Simulation summary

| crystal | space group | functional | result |
|---|---|---|---|
| Na3CeY2O6 | No. 12 | r2SCAN+U | nearest neighbours (Y–O) 2.29 Å; nearest neighbours (Ce–O) 2.39 Å; nearest neighbours (Na–O) 2.46 Å |
| NaYGe2Br8 | No. 2 | r2SCAN+rVV10 | nearest neighbours (Ge–Br) 2.51 Å; nearest neighbours (Y–Br) 2.78 Å; nearest neighbours (Na–Br) 2.86 Å |
| NASICON-type SrMo2(PO4)3 | - | r2SCAN | nearest neighbours (P–O) 1.52 Å; nearest neighbours (Mo–O) 2.03 Å; nearest neighbours (Sr–O) 2.56 Å |
| V3NiRu2 | No. 65 | r2SCAN | nearest neighbours (V–Ni) 2.37 Å; nearest neighbours (V–Ru) 2.52 Å |
| K2Mn2US6 | No. 12 | r2SCAN | nearest neighbours (Mn–S) 2.47 Å; nearest neighbours (U–S) 2.61 Å; nearest neighbours (K–S) 3.12 Å |
| C24H26N2O14Zn2 | No. 2 | r2SCAN+rVV10 | nearest neighbours (H–O) 0.98 Å; nearest neighbours (H–C) 1.08 Å; nearest neighbours (C–O) 1.23 Å; nearest neighbours (N–C) 1.34 Å; nearest neighbours (C–C) 1.38 Å; nearest neighbours (Zn–O) 1.95 Å |
| Eu(OH)I | No. 12 | r2SCAN | nearest neighbours (O–H) 0.97 Å; nearest neighbours (Eu–O) 2.46 Å; nearest neighbours (H–I) 3.07 Å |
| RbKCoCl4 | No. 11 | r2SCAN+U+rVV10 | nearest neighbours (Co–Cl) 2.26 Å; nearest neighbours (K–Cl) 3.10 Å; nearest neighbours (Rb–Cl) 3.26 Å |
| TiNbVSn | No. 216 | r2SCAN | nearest neighbours (Nb–V) 2.82 Å; nearest neighbours (Ti–Nb) 2.82 Å; nearest neighbours (V–Sn) 2.82 Å |
| Ca3Pd4Bi2 | C2/m | r2SCAN | nearest neighbours (Pd–Pd) 2.67 Å; nearest neighbours (Pd–Bi) 2.76 Å; nearest neighbours (Ca–Pd) 2.91 Å |
| Ti8MnPd3 | No. 123 | r2SCAN | nearest neighbours (Ti–Mn) 2.66 Å; nearest neighbours (Ti–Pd) 2.73 Å |
| LiCl·H2O | No. 63 | r2SCAN | nearest neighbours (O–H) 0.98 Å; nearest neighbours (Li–O) 2.00 Å; nearest neighbours (H–Cl) 2.21 Å |
| La5Co2Zn2 | No. 64 | r2SCAN | nearest neighbours (La–Co) 2.59 Å; nearest neighbours (La–Zn) 3.21 Å |
| NaInP2O7 | No. 14 | r2SCAN | nearest neighbours (P–O) 1.50 Å; nearest neighbours (In–O) 2.09 Å; nearest neighbours (Na–O) 2.43 Å |
| CuPtGaO4 | No. 74 | r2SCAN+U | nearest neighbours (Ga–O) 1.99 Å; nearest neighbours (Pt–O) 2.04 Å; nearest neighbours (Cu–O) 2.05 Å |
| Mg3In5 | Cm | r2SCAN | nearest neighbours (Mg–In) 2.87 Å; nearest neighbours (In–In) 3.02 Å |